Calculated properties

formula & symmetry & functional & phonon entropy S$_{ph}$(50 K) [J/(mol K)] & phonon entropy S$_{ph}$(100 K) [J/(mol K)] & phonon entropy S$_{ph}$(200 K) [J/(mol K)] & phonon entropy S$_{ph}$(298 K) [J/(mol K)] & phonon entropy S$_{ph}$(600 K) [J/(mol K)] & phonon entropy S$_{ph}$(1000 K) [J/(mol K)] \\
\hline
Ga$_{2}$O$_{5}$Ti & C2/c & r2SCAN & 7.2 & 30.4 & 88.0 & 140.8 & 259.2 & 356.0 \\